Simulation summary

| compound | space group | functional | result |
|---|---|---|---|
| V5Fe6Sn | Immm, orthorhombic | r2SCAN+SOC | magnetic anisotropy constant 0.33 MJ/m³; magnetic anisotropy energy 0.029 meV per magnetic atom; magnetic anisotropy field 1.9 T; magnetic hardness parameter 1.45; bound on the energy product 39 kJ/m³; spin magnetisation 0.44 T |
| BaMgF6 | C2/m, monoclinic | r2SCAN+SOC | magnetic anisotropy constant 0.033 MJ/m³; magnetic anisotropy energy 0.0061 meV per magnetic atom; spin magnetisation 0.20 T |
| VIrPt2 | Ama2, orthorhombic | r2SCAN+SOC | magnetic anisotropy constant 2.23 MJ/m³; magnetic anisotropy energy 0.80 meV per magnetic atom |
| Mn4SbSe8 | R-3m, rhombohedral | r2SCAN+SOC | magnetic anisotropy constant -0.069 MJ/m³; magnetic anisotropy energy -0.033 meV per magnetic atom; spin magnetisation 0.56 T |
| BaFeNiAs2 | I-4m2, tetragonal | r2SCAN+SOC | magnetic anisotropy constant -0.44 MJ/m³; magnetic anisotropy energy -0.28 meV per magnetic atom |
| NbVC2 | R-3m, rhombohedral | r2SCAN+SOC | magnetic anisotropy constant 0.0077 MJ/m³; magnetic anisotropy energy 0.0019 meV per magnetic atom |
| CsRbF3 | Cm, monoclinic | r2SCAN+SOC | magnetic anisotropy constant 0.012 MJ/m³; magnetic anisotropy energy 0.0042 meV per magnetic atom; spin magnetisation 0.10 T |
| MnCrTe3 | R-3, rhombohedral | r2SCAN+SOC | magnetic anisotropy constant 1.88 MJ/m³; magnetic anisotropy energy 0.76 meV per magnetic atom; magnetic anisotropy field 7.4 T; magnetic hardness parameter 2.42; bound on the energy product 81 kJ/m³; spin magnetisation 0.64 T |
| C12H8MnN6O5 | P-1, triclinic | r2SCAN+SOC | magnetic anisotropy constant 0.0075 MJ/m³; magnetic anisotropy energy 0.015 meV per magnetic atom |
| La2FePdO6 | C2/m, monoclinic | r2SCAN+SOC | magnetic anisotropy constant 0.057 MJ/m³; magnetic anisotropy energy 0.045 meV per magnetic atom; spin magnetisation 0.37 T |
| MnPO4·H2O | C2/c, monoclinic | r2SCAN+SOC | magnetic anisotropy constant 0.59 MJ/m³; magnetic anisotropy energy 0.33 meV per magnetic atom |
| YFe2AsN | Cmcm, orthorhombic | r2SCAN+SOC | magnetic anisotropy constant 0.74 MJ/m³; magnetic anisotropy energy 0.16 meV per magnetic atom |
| Ca3Ni8Pt | R-3m, rhombohedral | r2SCAN+SOC | magnetic anisotropy constant 0.59 MJ/m³; magnetic anisotropy energy 0.081 meV per magnetic atom; magnetic anisotropy field 7.2 T; magnetic hardness parameter 4.18; spin magnetisation 0.21 T |
| Mn2Pt3Cu | Pmmm, orthorhombic | r2SCAN+SOC | magnetic anisotropy constant 3.71 MJ/m³; magnetic anisotropy energy 0.99 meV per magnetic atom |
| YMoMnSi2 | I-4m2, tetragonal | r2SCAN+SOC | magnetic anisotropy constant 0.51 MJ/m³; magnetic anisotropy energy 0.27 meV per magnetic atom; magnetic anisotropy field 3.3 T; magnetic hardness parameter 2.07; bound on the energy product 30 kJ/m³; spin magnetisation 0.39 T |
| Ni2Se3 | R-3c, rhombohedral | r2SCAN+SOC | magnetic anisotropy constant 0.075 MJ/m³; magnetic anisotropy energy 0.020 meV per magnetic atom |